Simulation summary

At the r2SCAN+rVV10 shifted to the HSE06 gap level, K2LiAgSe2 (space group Ibam) shows a theoretical onset above band gap of 0.13 eV, an onset of direct absorption at 10 per μm of 3.50 eV, a direct absorption at 589 nm of 0.00 per μm and an efficiency of an ideal solar cell 0.5 μm thick by direct absorption of 13.2 %.
According to r2SCAN shifted to the HSE06 gap, Sr2NpO2N2 (space group I4/mmm) has a theoretical onset above band gap of 0.00 eV, an onset of direct absorption at 10 per μm of 1.84 eV, a direct absorption at 589 nm of 10 per μm and an efficiency of an ideal solar cell 0.5 μm thick by direct absorption of 27.3 %.